r2SCAN+U gives Ra2NiPoO6 (space group R-3m) a conduction-band effective mass parallel to the ab plane of 0.44 m₀ and an electron effective mass along the c axis of 0.63 m₀.